Y-Hf-Zn compound YHf4Zn5 [No. 123]
functional: r2SCAN meta-GGA
electric field gradient V_zz at Y: -5.66 ×10²¹ V/m²
asymmetry parameter of the electric field gradient at Y: 0.00

CaAgBiSe3 [P21/m]
functional: r2SCAN+rVV10
electric field gradient V_zz at Ag: 3.93 ×10²¹ V/m²
asymmetry parameter of the electric field gradient at Ag: 0.18
electric field gradient V_zz at Ca: 1.13 ×10²¹ V/m²
asymmetry parameter of the electric field gradient at Ca: 0.59
magnitude of e²qQ/h at the Ca site: 1.12 MHz
max. NQR freq. (Ca): 0.231 MHz

yttrium silver telluride YAg3Te3 [No. 148]
functional: r2SCAN+rVV10
electric field gradient V_zz at Ag: -3.80 ×10²¹ V/m²
asymmetry parameter of the electric field gradient at Ag: 0.88
electric field gradient V_zz at Y: 1.94 ×10²¹ V/m²
asymmetry parameter of the electric field gradient at Y: 0.00
electric field gradient V_zz at Te: 9.47 ×10²¹ V/m²
asymmetry parameter of the electric field gradient at Te: 0.17

V-Cr-Fe compound V6CrFe [No. 12]
functional: r2SCAN meta-GGA
electric field gradient V_zz at Cr: -0.71 ×10²¹ V/m²
asymmetry parameter of the electric field gradient at Cr: 0.80
magnitude of e²qQ/h at the Cr site: 2.56 MHz
max. NQR freq. (Cr): 1.41 MHz
electric field gradient V_zz at Fe: 0.58 ×10²¹ V/m²
asymmetry parameter of the electric field gradient at Fe: 0.73